Computed values

GGA-PBEsol predicts that LaInMgTeSe2 (Pm) has a cell volume V of 381.1 Å³ and a number of formula units Z of 2.
DFT-LDA predicts that S2 Se1 Sn2 Te1 Zn2 (Pm) has a conventional cell volume of 195.7 Å³ and a number of formula units Z of 1.
r2SCAN meta-GGA gives LiHS (Fdd2) a cell volume V of 778.1 Å³ and a number of formula units Z of 16.
GGA-PBEsol gives CoNiSi4 (P4/mmm) a unit cell volume (6 atoms) of 75.83 Å³ and a volume per atom of 12.64 Å³.
r2SCAN meta-GGA predicts that Ge1 Pt1 Rh2 (Cmcm) has a cell volume (16 atoms) of 230.4 Å³.
r2SCAN meta-GGA predicts that Cs1 H6 Ir1 Mn1 (P4/nmm) has a volume of the unit cell (18 atoms) of 245.5 Å³.
r²SCAN+U gives K2 Mn1 O7 V2 (P-421m) a cell volume of 409.4 Å³ and a number of atoms in the cell of 24.
GGA-PBE predicts that Tm4Nb2O11 (P-1) has a cell volume of 208.8 Å³, a number of formula units Z of 1 and a volume per atom of 12.28 Å³.
SevenNet-0 (machine-learned potential) predicts that Cd1 O6 Rb2 S1 Se1 (R-3m) has a unit cell volume (hexagonal axes) of 1142 Å³ and a number of atoms in the cell of 66.
r2SCAN meta-GGA predicts that Cr3 N8 Sr8 (C2/m) has a unit cell volume (Z = 2) of 733.4 Å³.
PET-OMat-S (machine-learned potential) gives Ru2CoNiGe4 (Cm) a unit cell volume (Z = 2) of 231.7 Å³.
GGA-PBEsol predicts that Al6 Si5 (R-3c) has a unit cell volume (hexagonal axes) of 1257 Å³, a number of atoms in the cell of 66 and a volume per atom of 19.04 Å³.
WC gives PtS (P42/mmc) a conventional cell volume of 73.96 Å³ and a number of atoms in the cell of 4.
GGA-PBEsol predicts that Rb1 S1 Se1 Yb1 (R3m) has a cell volume (hexagonal axes) of 329.1 Å³ and a number of atoms in the cell of 12.
r2SCAN meta-GGA predicts that Bi1 Eu2 Sb2 (Immm) has a conventional cell volume (Z = 2) of 316.7 Å³ and a volume per atom of 31.67 Å³.
HSE12s gives CaMg2Al2 (I4/mmm) a unit cell volume of 242.4 Å³ and a number of atoms in the cell of 10.
rev-vdW-DF2 gives Cd1 Mo1 O6 Se1 (P-421m) a cell volume (Z = 2) of 243.9 Å³.
HSE06 hybrid DFT predicts that Ga1 Ir1 Mg1 Ni1 (F-43m) has a unit-cell volume of 215.5 Å³, a number of formula units Z of 4 and a volume per atom of 13.47 Å³.
r2SCAN meta-GGA predicts that PtNi3Si4 (R3) has a cell volume (hexagonal axes) of 288.8 Å³, a number of atoms in the cell of 24 and a volume per atom of 12.04 Å³.
r2SCAN meta-GGA predicts that Cs2 F5 Mg1 Rb1 (Immm) has a unit cell volume (18 atoms) of 351.7 Å³ and a volume per atom of 19.54 Å³.
r2SCAN meta-GGA predicts that As1 Ca2 Mg1 P1 (Cmc21) has a volume of the conventional unit cell of 490.0 Å³ and a number of formula units Z of 4.
HSE06 hybrid DFT gives Rb2LiAlH6 (Fm-3m) a conventional cell volume of 524.9 Å³ and a number of atoms in the cell of 40.
r²SCAN+rVV10 predicts that Mn2VS4 (Pnma) has a volume of the unit cell (Z = 4) of 539.3 Å³.
r2SCAN meta-GGA predicts that SrGe2O5 (Cmce) has a cell volume of 731.5 Å³ and a number of formula units Z of 8.
rev-vdW-DF2 predicts that Hf1 Pt4 Se7 Te3 (P3m1) has a unit cell volume of 346.4 Å³ and a number of formula units Z of 1.
r²SCAN+rVV10 gives Bi1 Rb3 S6 Tm2 (C2/m) a cell volume of 643.2 Å³ and a number of formula units Z of 2.
PET-OMat-S (machine-learned potential) predicts that In1 Pd1 Pt1 (C2/m) has a cell volume V of 204.7 Å³, a number of formula units Z of 4 and a volume per atom of 17.06 Å³.
MACE-MPA-0 (machine-learned potential) gives ordered Sr0.25Ca0.75S (Cmmm) a unit cell volume (16 atoms) of 392.7 Å³ and a volume per atom of 24.54 Å³.
GGA-PBEsol predicts that Ag5 Cd1 Pb2 (Pmm2) has a volume of the conventional unit cell (8 atoms) of 160.2 Å³.
GGA-PBEsol predicts that SnGeTe2 (Cm) has a unit-cell volume of 227.1 Å³ and a number of formula units Z of 2.
r2SCAN meta-GGA predicts that C1 Ge5 Si4 Ta2 (P3m1) (remark: doubtful: it relaxed to a cell whose proportions differ from the given one's by over 8%) has a volume of the conventional unit cell (12 atoms) of 211.9 Å³.
r2SCAN meta-GGA gives Be4 Co1 Si1 (F-43m) a cell volume V of 200.4 Å³, a number of formula units Z of 4 and a volume per atom of 8.350 Å³.